First-principles data

| crystal | symmetry | method | unit-cell volume [Å³] | number of formula units Z | volume per atom [Å³] |
|---|---|---|---|---|---|
| PtTbP | P-6m2, #187 | DFT-r2SCAN | 57.39 | 1 | 19.13 |